| formula | symmetry | functional | lightness in the CIE L*a*b* color space | CIE a* | CIELAB b* | chroma C* |
|---|---|---|---|---|---|---|
| Ag2 Ga1 Sn1 Te4 | Fmm2, orthorhombic | r²SCAN+rVV10 | 59 | -1 | -5 | 5 |
| Mg2 Sn9 Sr3 | Immm, orthorhombic | r2SCAN | 84 | 0.00 | 0.00 | 1 |
| YMg2Sn2 | P4/mmm | r2SCAN | 81 | -2 | 5 | 5 |
| Cu3 Ga4 Mg1 Y2 | P$\bar{4}$m2, tetragonal | r2SCAN | 78 | -1 | 7 | 7 |
| ScMg2Pt2 | Pmmn | r2SCAN | 82 | 0.00 | 21 | 21 |
| Mg3In6Ga2 | I4/mmm | r2SCAN | 90 | -1 | -1 | 2 |
| In3 Pd12 Y1 | P4/mmm, tetragonal | r2SCAN | 84 | -5 | 7 | 9 |
| As1 Nb1 Sc1 | Pnma, orthorhombic | r2SCAN | 76 | 1 | 5 | 5 |
| Ba4 La1 S5 | I4/m, tetragonal | r²SCAN+rVV10 | 38 | -3 | -12 | 12 |
| Os2 P2 Sr1 | I4/mmm, tetragonal | r2SCAN | 66 | 7 | -2 | 7 |
| V4Cr3Fe | P4/mmm | r2SCAN | 78 | 2 | -4 | 5 |
| Sc2MgCu2 | P4/mbm | r2SCAN | 80 | 0.00 | 5 | 5 |